Simulation summary

* Ti4MnMoNi2 in #123: r2SCAN+rVV10 unit cell volume 110.0 Å³, number of formula units Z 1